formula & space group & method & remark & result \\
\hline
monoclinic La2AlVO6 & C2/m & HSE06 & - & total spin moment 0.00 μB per formula unit \\
orthorhombic Ca3CrN3 & Cmcm & MS-B86bl & other calculations of this phase find no net moment & total spin moment 1.00 μB/formula unit \\
cubic lanthanum gallate & - & HSE06 & - & net moment 0.00 μB/formula unit \\
tetragonal NaAlGe2P4 & I-4 & HSE06 & - & net moment 0.00 μB/formula unit \\
cubic MoOS & F-43m & LDA & another spin order may be lower & total magnetic moment 1.98 μB/formula unit \\
cubic Er3Co4Ga4 & I-43m & r2SCAN & 4f moments left out & total spin moment per formula unit 0.00 μB \\
monoclinic KAlCr2O8 & C2/m & r2SCAN & - & net moment per formula unit 0.00 μB \\
rhombohedral Ra3(PO4)2 & R-3m & r2SCAN & - & net magnetic moment 0.00 μB per formula unit \\
orthorhombic ScHf2N3 & Immm & PBEsol & - & total spin moment per formula unit 0.00 μB \\
monoclinic CrH(NH2)2 & C2/c & r²SCAN+rVV10 & - & magnetic moment 0.00 μB/formula unit \\
tetragonal MnCuAl2 & P4/mmm & LDA & other calculations of this phase find no net moment & net moment per formula unit 2.13 μB \\
orthorhombic NiFe8Pt & Cmmm & PBEsol & another spin order may be lower & total magnetic moment per formula unit 19.42 μB \\